Computed values

[DFT (r2SCAN)] Ca3La3Pb2 in R-3m, no. 166: conventional cell volume (hexagonal axes) = 789.9 Å³, number of atoms in the cell = 24, volume per atom = 32.91 Å³
[PET-MAD-S 1.6 (machine-learned potential)] ordered Mg0.2Cd0.8Te in R3m, no. 160: conventional cell volume (hexagonal axes, 30 atoms) = 1047 Å³, volume per atom = 34.89 Å³
[r2SCAN+rVV10] Cu7Ga8Se16 in P-4: conventional cell volume = 677.4 Å³, number of atoms in the cell = 31, volume per atom = 21.85 Å³
[DFT (PBEsol)] KHgBr3 in Pm-3m, no. 221: conventional cell volume (5 atoms) = 167.1 Å³
[PET-OMat-S (machine-learned potential)] EuNiGe3 in I4mm, no. 107: conventional cell volume = 188.1 Å³, number of formula units Z = 2
[DFT-LDA] Ba2TiPdO6 in Fm-3m, no. 225: conventional cell volume (40 atoms) = 489.3 Å³, volume per atom = 12.23 Å³
[DFT (PBEsol)] Ti3WRu4 in R-3m, no. 166: conventional cell volume (hexagonal axes, Z = 3) = 342.5 Å³
[DFT-LDA] PtPd3SiGe3 in Pm: conventional cell volume (8 atoms) = 123.2 Å³, volume per atom = 15.40 Å³
[revTPSS] HoCoSi in Pnma, no. 62: conventional cell volume = 188.9 Å³, number of atoms in the cell = 12
[DFT (r2SCAN)] Ba3GeO5 in P4/mmm, no. 123: conventional cell volume = 146.5 Å³, number of formula units Z = 1, volume per atom = 16.28 Å³
[DFT (r2SCAN)] NaTaN2 in R-3m, no. 166: conventional cell volume (hexagonal axes) = 142.7 Å³, number of formula units Z = 3
[DFT (r2SCAN)] Zn4As2P in Fd-3m: conventional cell volume (56 atoms) = 1112 Å³
[DFT (PBEsol)] YMoSi in P4/nmm, no. 129: conventional cell volume (Z = 2) = 113.2 Å³
[r2SCAN+D3(BJ)] WMoS3Se in Pmn21: conventional cell volume = 223.1 Å³, number of formula units Z = 2
[MACE-MPA-0 (machine-learned potential)] Cd4SSe3 in R3m: conventional cell volume (hexagonal axes) = 701.7 Å³, number of formula units Z = 3
[MACE-MPA-0 (machine-learned potential)] BiYO2Te in I4mm, no. 107: conventional cell volume (Z = 2) = 202.2 Å³
[r2SCAN+D3(BJ)-ATM+SOC] Sc6Ge2PTe3 in C2/m, no. 12: conventional cell volume = 541.1 Å³, number of formula units Z = 2, volume per atom = 22.54 Å³
[DFT (r2SCAN)] ScTaC in P-3m1, no. 164: conventional cell volume = 92.40 Å³, number of atoms in the cell = 6
[r2SCAN+D3(BJ)] α-sodium trioxovanadate(V) in C2/c, no. 15: conventional cell volume (40 atoms) = 538.3 Å³
[DFT (r2SCAN)] K4Te2(CO3) in P-6m2, no. 187: conventional cell volume (Z = 1) = 273.4 Å³, volume per atom = 27.34 Å³
[DFT (r2SCAN)] Ti2GeN in P63/mmc: conventional cell volume = 102.3 Å³, number of formula units Z = 2
[DFT (PBEsol)] Zn3PAs in Cmme: conventional cell volume (Z = 4) = 374.8 Å³
[r2SCAN+U] Cs3Co2Fe3O10 in P21212, no. 18: conventional cell volume (Z = 2) = 749.5 Å³
[PET-MAD-S 1.6 (machine-learned potential)] hexagonal close-packed zirconium: conventional cell volume = 47.23 Å³, number of atoms in the cell = 2, volume per atom = 23.61 Å³